First-principles data

Calculations on Sr2SbBr (R-3m) with GGA-PBEsol yield a unit-cell volume (hexagonal axes) of 423.9 Å³, a number of formula units Z of 3 and a volume per atom of 35.33 Å³. With revPBE, we obtain for Si a unit-cell volume of 164.5 Å³, a number of atoms in the cell of 8 and a volume per atom of 20.56 Å³. Calculations on Te2As2S (No. 12) with rVV10 yield a unit-cell volume (Z = 2) of 268.2 Å³ and a volume per atom of 26.82 Å³. Calculations on GaB3P4 (No. 215) with GGA-PBE yield a unit-cell volume of 110.4 Å³ and a number of formula units Z of 1. With MS2, we obtain for NbGe2 (I4/mmm) a unit-cell volume (6 atoms) of 95.13 Å³. With r²SCAN, we obtain for the barium bismuth oxide Ba3Bi4O12 (No. 229) a unit-cell volume of 626.6 Å³, a number of formula units Z of 2 and a volume per atom of 16.49 Å³. With PET-MAD-S 1.6 (machine-learned potential), we obtain for In5GaAl2N4As4 (Pm) a unit-cell volume of 311.9 Å³, a number of formula units Z of 1 and a volume per atom of 19.49 Å³. Calculations on the sodium lithium cobalt nitride Na3Li2Co3N3 (No. 189) with r²SCAN yield a unit-cell volume (Z = 1) of 156.9 Å³ and a volume per atom of 14.26 Å³.